| Crystal | Symmetry | Case | Functional | ΔV/V0 [%] |
|---|---|---|---|---|
| In3Ni2Mn | P4/mmm | external pressure of 6 GPa | DFT-PBEsol | -4.421 |
| CoLa2MgC | P4/mmm | external pressure of 6 GPa | DFT-r2SCAN | -6.832 |
| TaCo5Al4 | P4/mmm | at 3 GPa | DFT-r2SCAN | -1.383 |
| Ni5Fe3 | R-3m | external pressure of 2.5 GPa | DFT-r2SCAN | -1.228 |